{"formula": "fluorite-type PtAl2", "sg": "Fm-3m", "xc": "HSE06 hybrid DFT", "highest Γ-point phonon frequency of the simulation cell [cm⁻¹]": 307.9}
{"formula": "orthorhombic ZnSiAsP", "sg": "I212121, no. 24", "xc": "r2SCAN meta-GGA", "highest Γ-point phonon frequency of the simulation cell [cm⁻¹]": 463.6, "enthalpy of mixing ΔH_mix from the I-42d end members ZnSiP2 and ZnSiAs2 [meV per atom]": 7.988}